DFT results

Compound; Space group; System; Method; Remark; Result
Ca3AuSi3; C2/m, monoclinic; -; DFT-r2SCAN; -; resistivity–mean free path product along the worst axis 142 ×10⁻¹⁶ Ω m²
Sr3Ti3O8; Pmma, orthorhombic; -; DFT-r2SCAN; -; formation energy from the elements -3.30 eV atom⁻¹
Fm-3m LaMg3(100) on Pa-3 PtP2(100); -; -; r²SCAN+rVV10 with HSE06 band edges; this method failed a lab check: a barrier's change between two metals on one substrate; "electron Schottky barrier 1.16 eV; hole Schottky barrier 0.60 eV"
Sc2Te; P6_3mc, hexagonal; -; MACE-MPA-0 (machine-learned potential); without LO-TO splitting; highest optical phonon frequency at Γ 186 cm-1
TiCr2NbO8; C222, orthorhombic; under 1.5 GPa; DFT-r2SCAN; -; cell volume per atom 11.4 Å^3/atom
Cs2PbCl6; Fm-3m; -; r²SCAN+rVV10; -; "V_zz(Cs) 0.00 ×10²¹ V/m²; V_zz(Pb) 0.00 ×10²¹ V/m²; V_zz(Cl) 17.8 ×10²¹ V/m²; EFG asymmetry parameter η at the Cl site 0.00; magnitude of the Cl quadrupole coupling constant 35.2 MHz; highest-frequency Cl NQR line 17.6 MHz"
LaYScAlO6; R3, rhombohedral; -1.5% [11-20] uniaxial strain; DFT-r2SCAN; -; "energy relative to the unstrained structure 2.102 meV atom⁻¹; σ (uniaxial, tension positive) -3.452 GPa"
Mg8Sn3Ge; Pm-3m; -; r²SCAN shifted to the HSE06 gap+SOC; -; "direct-transition absorption coefficient α(589 nm) 12 per μm; η_max of an ideal 0.5 μm thick solar cell (direct transitions only) 1.1 %"
KNa2HfCl8; P2/m; -; r²SCAN+rVV10; -; "E_hull 86 meV atom⁻¹; cohesive energy 3.68 eV atom⁻¹; crystallographic density D_x 2.81 g cm⁻³; DFT+SOC formation energy -1.984 eV atom⁻¹"
Sn2In2Te5; P-3m1, trigonal; -; r²SCAN+rVV10; -; average DOS within approximately ±0.2 eV of the Fermi level 0.190 states/eV per atom
CuBe2GaTe4; I-42m, tetragonal; -; r²SCAN+rVV10; -; "⟨V_Bader⟩(Cu) 16.5 Å³; ⟨V_Bader⟩(Be) 3.2 Å³; ⟨V_Bader⟩(Ga) 17.4 Å³; ⟨V_Bader⟩(Te) 39.1 Å³"
Y6GaSe3S2; C2/m, monoclinic; -; DFT-r2SCAN; -; "real part of the dielectric function at 633 nm -0.02; imaginary part of the relative permittivity at 633 nm 7.1"
Pd3CuGa2; P4/mmm, tetragonal; Pt(Cu), sublattice concentration 1/4; r²SCAN+rVV10; -; substitutional energy 0.14 eV
K2SiO2(NH2)2; P2_1/c, monoclinic; -; DFT-r2SCAN; -; elastic modulus c46 -0.6 GPa
HgFeCl2; C2/m, monoclinic; -; r²SCAN+U+rVV10; -; Curie–Weiss temperature 16 K
CaYCuTe3; Cmcm; -; r²SCAN+rVV10; -; crystallographic density D_x 5.67 g cm⁻³
LaGdO3; P3m1; -; DFT-r2SCAN; the magnetic order is undecided; "maximum local magnetic moment 6.85 Bohr magnetons; J_s 1.07 T; energy of the lowest non-ferromagnetic order relative to the ferromagnetic state -2 meV per magnetic atom"
ZnHfSiO5; C2/c, monoclinic; -; DFT-r2SCAN; doubtful; directional harmonic mean hole mass ⟨1/m_h*⟩⁻¹ 3.140 mₑ
spinel Sn3N4; Fd-3m; N vacancy; r²SCAN with HSE06 band edges; -; "unpaired electron count at charge +3 0.00; unpaired electron count at charge +2 1; unpaired electron count at charge +1 0.00"
KBiMo2O8; P-3m1, trigonal; -; DFT-r2SCAN; -; formation energy from the elements -2.01 eV atom⁻¹
Na2PdS2; Cmc2_1, orthorhombic; -; DFT-PBEsol; -; formation energy from the elements -0.86 eV atom⁻¹
Na2InGaTe4; Amm2, orthorhombic; -; LMBJ; -; electron effective mass 0.26 mₑ
ScMnP; P-62m, hexagonal; -; r²SCAN+SOC; -; total spin magnetisation (μ₀M_spin) 0.73 T
Hf2Zn; I4/mcm; -; DFT-r2SCAN; -; formation energy from the elements -0.16 eV atom⁻¹